First-principles data

When ScIn2CrS6 [R3] is calculated with r²SCAN, the VB1–VB2 splitting in the spin channel of the VBM is 0.00 eV.

We ran r2SCAN+U on Mg30O32SrTi [No. 123] and found that its VB1–VB2 splitting in the spin channel of the VBM is 0.00 eV.

When Co3Cr3O16Te2 [No. 8] is calculated with r2SCAN+U, the VB1–VB2 splitting in the spin channel of the VBM is 0.12 eV.

We ran r²SCAN on Ra2Cu2US5 [C2/m] and found that its VB1–VB2 splitting in the spin channel of the VBM is 0.30 eV.

When O6PSc [No. 14] is calculated with r²SCAN, the VB1–VB2 splitting in the spin channel of the VBM is 0.00 eV.

When MgNi2F6 [P-31m] is calculated with r2SCAN+U, the VB1–VB2 splitting in the spin channel of the VBM is 0.00 eV.

When Ba3LiO6Ru [No. 167] is calculated with r²SCAN, the VB1–VB2 splitting in the spin channel of the VBM is 0.00 eV.

When GdNa2O4Tl [No. 69] is calculated with r²SCAN, the VB1–VB2 splitting in the spin channel of the VBM is 0.02 eV.

We ran r2SCAN+U on Ca3Mo2O12Si3 [No. 230] and found that its VB1–VB2 splitting in the spin channel of the VBM is 0.00 eV.

We ran r2SCAN+U on orthorhombic O4PV [No. 63] and found that its VB1–VB2 splitting in the spin channel of the VBM is 0.00 eV.

We ran r²SCAN on GdH2O4Y [No. 6] and found that its VB1–VB2 splitting in the spin channel of the VBM is 0.28 eV.

When Tl3Mn2Br3Cl4 [Immm] is calculated with r2SCAN+U+rVV10, the VB1–VB2 splitting in the spin channel of the VBM is 0.00 eV.

We ran r2SCAN+U on perovskite CoF3Tl and found that its VB1–VB2 splitting in the spin channel of the VBM is 0.00 eV.

We ran r2SCAN+U on FeNi2O12P3Sr [No. 74] and found that its VB1–VB2 splitting in the spin channel of the VBM is 0.00 eV.

When Cl6HOsTl [No. 8] is calculated with r2SCAN+rVV10, the VB1–VB2 splitting in the spin channel of the VBM is 0.41 eV.

We ran r2SCAN+U+rVV10 on Br7FeSe [No. 7] and found that its VB1–VB2 splitting in the spin channel of the VBM is 0.00 eV.

We ran r2SCAN+rVV10 on BaCa2MnSe4 [No. 63] and found that its VB1–VB2 splitting in the spin channel of the VBM is 0.07 eV.

When Cl9Cr2Cs3 [No. 194] is calculated with r2SCAN+U+rVV10, the VB1–VB2 splitting in the spin channel of the VBM is 0.00 eV.

When F4InMn [No. 2] is calculated with r2SCAN+U, the VB1–VB2 splitting in the spin channel of the VBM is 0.22 eV.

We ran r²SCAN on K3O9Pu2Sc [No. 164] and found that its VB1–VB2 splitting in the spin channel of the VBM is 0.85 eV.

We ran r2SCAN+rVV10 on Rb2YNpTe4 [P2/m] and found that its VB1–VB2 splitting in the spin channel of the VBM is 0.00 eV.

When AgF8Li2Si [No. 65] is calculated with r²SCAN, the VB1–VB2 splitting in the spin channel of the VBM is 0.37 eV.

We ran r2SCAN+U on CdCoF6Tl2 [No. 166] and found that its VB1–VB2 splitting in the spin channel of the VBM is 0.00 eV.

We ran r2SCAN+U on Al3Ca8Fe5O20 [No. 1] and found that its VB1–VB2 splitting in the spin channel of the VBM is 0.22 eV.

When CoMg6O8 [No. 225] is calculated with r2SCAN+U, the VB1–VB2 splitting in the spin channel of the VBM is 0.00 eV.

We ran r2SCAN+rVV10 on Tl3Np2PuSe6 [C2/m] and found that its VB1–VB2 splitting in the spin channel of the VBM is 0.09 eV.

When F6FeMg [No. 2] is calculated with r2SCAN+U, the VB1–VB2 splitting in the spin channel of the VBM is 0.57 eV.